Computed values

formula & space group & system & functional & remark & result & lab value \\
\hline
Be$_2$GeO$_4$ & I-42d, no. 122 & - & r2SCAN meta-GGA & - & density 4.24 g cm⁻³; signed distance to the hull of all other phases (positive above) 64 meV atom⁻¹; atomisation energy per atom 5.69 eV/atom & Be2GeO4 (R-3): density 3.868 g/cm³ \\
Fe2O3 & Imma & - & r2SCAN linear response & - & linear-response Curie–Weiss temperature Θ$_{CW}$ -1385 K; Curie temperature T$_C$ in the mean-field approximation (linear-response method) 1341 K; magnon stiffness (linear response) 980 meV Å² & Fe2O3 (hematite, R-3c): Curie-Weiss temperature -2000 K \\
AuAsO$_3$ & C2/m, no. 12 & absolute temperature 600 K & r2SCAN meta-GGA & - & frequency below which phonons contribute 50% of κ$_L$ 65 1/cm; frequency below which phonons contribute 90% of κ$_L$ 249 1/cm & - \\
K$_4$P$_3$ & Cmcm, no. 63 & - & r2SCAN with spin–orbit coupling & The undoped crystal's own electrons and holes change the coefficient by 10 μV/K or more up to 10²¹ per cm³ at 300 K, up to 10²¹ at 600 K and up to 10²¹ at 900 K, and the second set's often at heavier doping and lower temperature too. Those values, of which some even have their sign reversed, hang on the overlap, and on giving electrons and holes the same relaxation time. r2SCAN can close a real gap. HSE06 gives these bands no gap & intrinsic Seebeck coefficient at room temperature with DOS scattering -9 uV/K; intrinsic Seebeck coefficient at 600 K with DOS scattering -8 uV/K; intrinsic Seebeck coefficient at 900 K with DOS scattering -2 uV/K & - \\
KInAl2Te4 & I422 & (100) surface & r2SCAN meta-GGA & - & surface energy γ 0.16 J/m² & - \\
Cu8Zn2Si & C2/m & - & r2SCAN meta-GGA & - & ρλ along the worst axis 10.3 ×10⁻¹⁶ Ω m² & - \\
Ni$_9$CaSr$_2$ & R-3m, no. 166 & - & r2SCAN meta-GGA & - & B$_0$ 102 GPa & - \\
Mn$_4$ZrTa & F-43m, no. 216 & - & HSE06 hybrid DFT & doubtful & enthalpy of formation 0.19 eV/atom & - \\